First-principles data

At the r2SCAN level, Zr6CuSb2 (P-62m) shows a mean Bader basin volume V_Bader of Zr of 18.4 Å^3, a mean Bader basin volume V_Bader of Cu of 22.0 Å^3 and a mean Bader basin volume V_Bader of Sb of 31.1 Å^3.

At the r2SCAN level, NbO-type MoN shows a mean Bader basin volume V_Bader of Mo of 12.2 Å^3 and a mean Bader basin volume V_Bader of N of 10.7 Å^3.